Calculated properties

formula, symmetry, functional, remark, result
Ag3 As1 Nd1, "P4/nmm, tetragonal", r2SCAN, 4f moments left out, net magnetic moment per formula unit 0.00 μB
SrMoF6, R-3, LDA+SOC, -, magnetic moment 1.99 μB per formula unit
Ge1 Mn1 Sn1 Te4, "Cm, monoclinic", HSE06, another spin order may be lower, total spin moment 4.15 μB/formula unit
AgCuPa2N4, P-6m2, HSE06, -, net moment per formula unit 0.00 μB
B3 O6 Sb1, "P6_3, hexagonal", r2SCAN+rVV10, -, magnetic moment per formula unit 0.00 μB
Y6MgSi2S14, P3, r2SCAN, -, magnetic moment per formula unit 0.00 μB
B4 C17 Sc2 Ti12 W4, "R-3m, rhombohedral", r2SCAN, -, total spin moment 0.00 μB/formula unit
Co1 Ir5, "P-62m, hexagonal", r2SCAN, not the ground state, net magnetic moment per formula unit 2.98 μB
Fe2 Mn1 Sn1, "P4/mmm, tetragonal", optB86b-vdW, -, total spin moment per formula unit 1.00 μB
Cu1 F6 Mn2, "P1, triclinic", r2SCAN+U, -, net magnetic moment 4.00 μB per formula unit
Ti3Mn4Al, Im-3m, PBEsol, -, net moment per formula unit 4.1 μB
Ge1 O8 Si3, "P-4, tetragonal", r2SCAN, -, magnetic moment 0.00 μB/formula unit